Simulation summary

## rhodochrosite (MnCO3)
PBE0 results
remark: in its own antiferromagnetic order
magnetic moment per atom: 0.00 Bohr magnetons per atom

## orthorhombic V3Si2O8 (space group Cmce)
HSE06 hybrid DFT results
computed energy gap: 1.88 eV

## MgIn2SnAs4 (space group I-42m), (102) surface
r2SCAN meta-GGA results
remark: on (102), N next to Sn, H to As
DFT-r2SCAN reaction barrier for NH3 dissociation from the adsorbed molecular precursor: 1.37 eV
dissociative adsorption barrier of gas-phase NH3 (r2SCAN): 0.15 eV
EFS(NH3 dissociation, adjacent fragments, r²SCAN): -0.34 eV
ETS for NH3 dissociation in r2SCAN: 0.149 eV

## orthorhombic yttrium tungsten nitride (YWN2) (space group Pnma), (001) surface plane, 10.4 Å slab
r2SCAN meta-GGA results
computed energy gap: 0.00 eV

## cubic ScMgAuZn intermetallic (space group F-43m)
r2SCAN meta-GGA results
reflectivity at 450 nm: 34 %
reflectivity at 550 nm: 42 %
reflectivity at 633 nm: 56 %
reflectivity at 650 nm: 59 %

## Ba6Pd2Pt (space group Pnnm)
r2SCAN meta-GGA results
density of states at the Fermi level: 0.42 per eV per atom

## Ga40O60 glass, Pt substitutional on Ga, mean of the individual site values
HSE06 hybrid DFT results
remark: this method missed its lab check; a learned potential made the glass; only 3 of 6 sites gave a value
vertical level position in the gap measured from EV, charge change +1 to 0: 3.44 eV
vertical (Franck–Condon) +1 → 0 transition level below the CBM: 0.35 eV

## Al(001)–Li-terminated LiAlO2(101) (γ-LiAlO2 structure) interface
r²SCAN+rVV10 results
remark: this method failed a lab check: a work of adhesion's change between two substrates
reversible work per unit area to separate the interface into two free surfaces: 0.780 J m⁻²
effective work of adhesion min(W_sep, 2γ_metal): 0.778 J m⁻²
contact angle: 110 deg

## tetragonal europium rhodium germanide (EuRhGe3) (space group I4mm)
r2SCAN meta-GGA results
closest Rh–Ge contact distance: 2.39 Å
closest Eu–Ge contact distance: 3.23 Å

## monoclinic TlGaGeF6 (space group C2)
r2SCAN meta-GGA results
CBM effective mass: 2.40 mₑ

## monoclinic sodium indium bromide (Na2In3Br5) (space group C2/m)
MACE-MPA-0 (machine-learned potential) results
volume: 34.3 Å³/atom

## trigonal ZnPdTeO6 (space group P-31c)
r2SCAN meta-GGA results
298 K rms displacement ⟨u_c²⟩^(1/2) of oxygen atoms: 0.078 Å
root-mean-square displacement of oxygen perpendicular to the c axis at 298 K: 0.073 Å

## tetragonal silver cadmium aluminum telluride (AgCd2AlTe4) (space group I-42m), (001) biaxial strain, ε = +1.5%
HSE06 hybrid DFT results
computed energy gap: 1.70 eV

## monoclinic Cu3As4O6F6 (space group Cm)
r2SCAN meta-GGA results
spacing of the two lowest conduction bands in the spin channel of the CBM: 0.01 eV
effective mass of holes: 4.4 mₑ

## tetragonal Ru4NiAl3 intermetallic (space group P4/mmm)
DFT (PBEsol) results
enthalpy of formation: -0.40 eV atom⁻¹

## tetragonal La2MgCu4Ga3 intermetallic (space group P-4m2)
r2SCAN meta-GGA results
density of states at the Fermi level: 0.66 per eV per atom

## tetragonal RuRh2Ga3 intermetallic (space group P4/mmm)
vdW-DF2 results
density of electronic states g(E) within roughly 0.2 eV on either side of the Fermi level: 0.316 states/eV per atom

## tetragonal Hf3Au5 intermetallic (space group P4/mmm)
r2SCAN meta-GGA results
average interband ε₂ between 800 and 2500 nm: 29

## GdYScSbO7 (space group Imma)
r2SCAN meta-GGA results
closest Sb–O contact distance: 1.97 Å
closest Sc–O contact distance: 2.09 Å
closest Y–O contact distance: 2.20 Å
closest Gd–O contact distance: 2.30 Å

## orthorhombic BaCu2SiSe4 (space group I222)
HSE06 hybrid DFT results
length of lattice vector a: 6.463 Å
unit-cell parameter b: 7.591 Å
unit-cell parameter c: 8.317 Å
density: 4.952 g/cc
mean distance to the closest neighbouring atom: 2.431 Å
shortest bond length from Ba to its first coordination sphere: 3.391 Å
experiment: BaCu2SiSe4 (trigonal): density = 5.281 g/cm³ (single crystal, calculated from X-ray cell)

## rhombohedral PdNi2Sn4 intermetallic (space group R-3m), under an applied pressure of 4 GPa
r2SCAN meta-GGA results
lowest optical phonon frequency at Γ (imaginary shown as negative): 86.93 cm^-1

## orthorhombic In2B3P5 (space group Imm2)
HSE06 hybrid DFT results
density of electronic states g(E) within roughly 0.2 eV on either side of the Fermi level: 0.048 states/eV per atom

## cubic barium zirconium titanium oxide (Ba2ZrTiO6) (space group Fm-3m), Zr on the Ba site
r²SCAN with HSE06 band edges results
remark: further charges may be stable
photoluminescence linewidth at 300 K for recombination of a valence-band hole with the defect in charge state +1: 0.62 eV

## rock salt ZnO, +0.5% uniaxial strain parallel to [001]
PET-OMat-S (machine-learned potential) results
lowest optical phonon frequency at Γ (imaginary shown as negative): 193.3 cm^-1